DFT results

YMg6Zn6 (space group Immm) / r2SCAN meta-GGA / Fermi-level density of states: 0.24 per eV per atom
Hf3NbS8 (space group R-3m) / r2SCAN+rVV10 / Fermi-level density of states: 0.18 per eV per atom
tetragonal CuPd3Ti2 (space group P4mm) / r2SCAN meta-GGA / Fermi-level density of states: 0.36 per eV per atom
MgIn5Sn2 (space group Pbam) / r2SCAN meta-GGA / Fermi-level density of states: 0.46 per eV per atom
tetragonal BaGa2Y (space group P4/mmm) / r2SCAN meta-GGA / Fermi-level density of states: 0.60 per eV per atom
SrIr3 (space group R-3m) / r2SCAN meta-GGA / Fermi-level density of states: 0.98 per eV per atom
rhombohedral AgHf3Rh4 (space group R-3m) / r2SCAN meta-GGA / Fermi-level density of states: 0.62 per eV per atom
Mn2FePt (space group I-4m2) / r2SCAN meta-GGA / Fermi-level density of states: 0.51 per eV per atom
orthorhombic BrF2KPd (space group Cmcm) / r2SCAN meta-GGA / Fermi-level density of states: 0.23 per eV per atom
trigonal BaCaGa2Mg2 (space group P-3m1) / r2SCAN meta-GGA / Fermi-level density of states: 0.51 per eV per atom
monoclinic Al3AuY3 (space group C2/m) / r2SCAN meta-GGA / Fermi-level density of states: 0.62 per eV per atom
hexagonal GeIn2La6 (space group P-62m) / r2SCAN meta-GGA / Fermi-level density of states: 0.73 per eV per atom
tetragonal GaPt6Sn (space group P4/mmm) / r2SCAN meta-GGA / Fermi-level density of states: 0.48 per eV per atom
cubic AuCa4Mg (space group F-43m) / r2SCAN meta-GGA / Fermi-level density of states: 0.92 per eV per atom
orthorhombic Mo4TaTi (space group Cmmm) / r2SCAN meta-GGA / Fermi-level density of states: 0.52 per eV per atom
orthorhombic Ni2SbY6 (space group Immm) / r2SCAN meta-GGA / Fermi-level density of states: 0.83 per eV per atom
SrPd2As (space group Pnma) / r2SCAN meta-GGA / Fermi-level density of states: 0.45 per eV per atom
monoclinic S12Ta7 (space group C2/m) / r2SCAN+rVV10 / Fermi-level density of states: 0.39 per eV per atom
tetragonal Ba2Pt4SnZn3 (space group P-4m2) / r2SCAN meta-GGA / Fermi-level density of states: 0.43 per eV per atom
orthorhombic Cu3Ga5La2 (space group Ibam) / r2SCAN meta-GGA / Fermi-level density of states: 0.40 per eV per atom
Y4ZrSi3 (space group P-31m) / r2SCAN meta-GGA / Fermi-level density of states: 0.52 per eV per atom
rhombohedral Ga2Nb3S6 (space group R32) / r2SCAN+rVV10 / Fermi-level density of states: 0.26 per eV per atom
cubic AuBiPd6 (space group Fm-3m) / r2SCAN meta-GGA / Fermi-level density of states: 0.58 per eV per atom
tetragonal In3NbZr4 (space group I4/mcm) / r2SCAN meta-GGA / Fermi-level density of states: 0.57 per eV per atom
SrYPt2 (space group P4/mmm) / r2SCAN meta-GGA / Fermi-level density of states: 0.45 per eV per atom
cubic HoIr (space group Pm-3m) / r2SCAN meta-GGA / Fermi-level density of states: 0.27 per eV per atom
Ba2Pt5Ge4 (space group Cmce) / r2SCAN meta-GGA / Fermi-level density of states: 0.38 per eV per atom
TaMo9 (space group P21/m) / r2SCAN meta-GGA / Fermi-level density of states: 0.53 per eV per atom
tetragonal GdLaTl6 (space group P4/mmm) / r2SCAN meta-GGA / Fermi-level density of states: 0.51 per eV per atom
CrTi2Se6 (space group C2/m) / r2SCAN+rVV10 / Fermi-level density of states: 0.23 per eV per atom
rhombohedral RuY3Zn8 (space group R3m) / r2SCAN meta-GGA / Fermi-level density of states: 0.40 per eV per atom
RhPt2Cu (space group P4/mmm) / r2SCAN meta-GGA / Fermi-level density of states: 0.79 per eV per atom